DFT-r2SCAN predicts that Mg3V2O8 [Cmce] has a formation energy from the elements of -2.84 eV per atom.
DFT-r2SCAN predicts that CsBaCuF₆ [C2/m] has a formation energy from the elements of -2.84 eV per atom.
r2SCAN+rVV10 predicts that C₂H₈CaO₆P₂ [C2/c] has a formation energy from the elements of -1.42 eV per atom.
DFT-r2SCAN gives WFe₂ [P6₃/mmc] a formation energy from the elements of 0.13 eV per atom.
DFT-r2SCAN gives Y₃In₃Al [C2/m] a formation energy from the elements of -0.58 eV per atom.
DFT-r2SCAN predicts that Ta₄GaAl [P4/mcc] has a formation energy from the elements of -0.26 eV per atom.
mBEEF gives K2TeO4 [I4/mmm] a formation energy from the elements of -1.63 eV per atom.
MACE-MPA-0 (machine-learned potential) predicts that LuScB₂O₆ [R3̄] has a formation energy from the elements of -3.25 eV per atom.